Computed values

Task: estimate the GGA-PBE result for cubic perovskite TiSrO3.
Answer: conventional cell volume (5 atoms) 61.09 Å³

Q: What does r2SCAN+rVV10 give for La5SbSe4 [Immm]?
A: The conventional cell volume is 589.0 Å³ and the number of formula units Z is 2.

Q: What does r²SCAN give for GaCdAuTe3 [P1]?
A: The conventional cell volume is 191.1 Å³ and the number of formula units Z is 1.

Task: estimate the HSE result for Sn2FeLiO6 [R3] (remark: not the ground state).
Answer: conventional cell volume (hexagonal axes) 333.2 Å³, number of atoms in the cell 30 and volume per atom 11.11 Å³

Q: What does SevenNet-l3i5 (machine-learned potential) give for InAlO3 [R32]?
A: The conventional cell volume (hexagonal axes, Z = 6) is 327.0 Å³.

Task: estimate the GFN1-xTB (tight binding) result for Nb6W [Fmmm].
Answer: conventional cell volume (Z = 4) 519.2 Å³

Q: What does r²SCAN give for Al2Cr3Ge [P-3m1]?
A: The conventional cell volume (Z = 1) is 88.86 Å³.

Task: estimate the r2SCAN+rVV10 result for C20H12Cl4N2O2 [P-1].
Answer: conventional cell volume (40 atoms) 454.4 Å³